Am3CmV4O16 (space group C222) / r²SCAN / energy above the convex hull 0.0 meV atom⁻¹ / crystal binding energy relative to isolated atoms 6.17 eV/atom / density 6.96 g/cm³ / total magnetic moment 1 μB per formula unit / formation energy E_f calculated with spin–orbit coupling (SOC) -3.068 eV/atom
amorphous Si0.59Zr0.22Al0.19O0.6N0.87 / r²SCAN+rVV10 (remark: a learned potential made the glass) / density 3.660 g/cm³ / Young's modulus 173.884 GPa / ⟨CN_cation⟩ 4.488 / mean bond length 1.871 Å / per-atom formation energy -1.976 eV/atom
IrGe4(0001)/Hf2N2S(0001) interface / r²SCAN+rVV10 / minimum distance across the interface d_min 1.95 Å
Li2MnSbSe4 (space group P2/m) / r²SCAN / absolute local spin moment on Mn including SOC 4.22 μB / total spin magnetization with SOC 4.22 μB per formula unit
La6Sn3O2 (space group I4/mmm), 119Sn Mössbauer spectrum / r²SCAN / mean IS (vs. CaSnO3 or SnO2) 1.84 mm/s
Cu2La2CaO6 (space group I4/mmm) / HSE / largest magnitude of the magnetisation integrated over one Cu-centred atomic sphere 0.67 μB
Zn2AgY (space group Cmcm) / r²SCAN / imaginary dielectric function ε2 (interband only) at 0.5 eV 81 / imaginary dielectric function ε2 (interband only) at 0.75 eV 44 / imaginary dielectric function ε2 (interband only) at 1 eV 32 / imaginary dielectric function ε2 (interband only) at 1.25 eV 23 / imaginary dielectric function ε2 (interband only) at 1.5 eV 19 / imaginary dielectric function ε2 (interband only) at 2 eV 12
Ba6Y2PtRu3O18 (space group P3m1) / r²SCAN and HSE06 (remark: signs depend on the cell's orientation) / piezoelectric matrix element e15 (stress-charge form) -0.01 C m⁻² / piezoelectric matrix element e22 (stress-charge form) 0.04 C m⁻² / piezoelectric matrix element e31 (stress-charge form) 0.30 C m⁻² / piezoelectric matrix element e33 (stress-charge form) 0.58 C m⁻²
MgAg2In2 (space group Pmmn) / r²SCAN / unscreened Drude plasma frequency ħω_p 6.82 eV / smallest principal Drude plasma energy ħω_p 5.63 eV / first (lowest) plasmon energy 10.00 eV / −Re(ε)/Im(ε) at a wavelength of 633 nm 0.34 / fraction of incident sunlight absorbed by an opaque specimen 28 % / light transmittance τv of a 10 nm layer 16 %
PdRb2IBr3 (space group Amm2) / HSE / calculated minimum vertical gap between the valence and conduction bands 2.16 eV / bandgap calculated with spin–orbit coupling (SOC) 2.01 eV / calculated smallest direct gap including spin–orbit coupling (SOC) 2.07 eV
C18H15Cl6NO5 (space group P1) / r²SCAN+rVV10 / average net Bader charge per C atom 0.34 e / average net Bader charge per H atom 0.17 e / average net Bader charge per O atom -1.23 e / average net Bader charge per N atom -1.26 e / average net Bader charge per Cl atom -0.23 e
CuY2KS4 (space group Cmcm) / HSE / calculated band gap 2.0 eV